DFT results

We ran HSE06 on amorphous 75SiO2·25Al2O3 (remark: a learned potential made the glass) and found that its calculated Eg including tail states is 5.740 eV. We ran r²SCAN on amorphous 82.4SiO2·5.5Al2O3·4.4La2O3·7.7MgO (remark: a learned potential made the glass) and found that its calculated Eg including tail states is 4.620 eV. When amorphous 37Al2O3·31.5SiO2·31.5SrO is calculated with HSE06 (remark: a learned potential made the glass), the calculated Eg including tail states is 5.296 eV. We ran HSE06 on a-Si0.73Al0.21La0.06O1.032N0.556 (remark: a learned potential made the glass) and found that its calculated Eg including tail states is 4.374 eV. We ran HSE06 on a-Si0.62Al0.38O1.626N0.122 (remark: a learned potential made the glass) and found that its calculated Eg including tail states is 4.968 eV. We ran HSE06 on a-Si0.6Y0.4O0.976N0.549 (remark: a learned potential made the glass) and found that its calculated Eg including tail states is 4.398 eV. We ran HSE06 on a-Si0.43Al0.23Sc0.23Y0.11O1.123N0.395 (remark: a learned potential made the glass) and found that its calculated Eg including tail states is 4.475 eV. We ran r²SCAN on amorphous Sr50Si38Ta12 oxide (remark: a learned potential made the glass) and found that its calculated Eg including tail states is 4.251 eV. When amorphous Si91Mg9 oxide is calculated with r²SCAN (remark: a learned potential made the glass), the calculated Eg including tail states is 4.794 eV.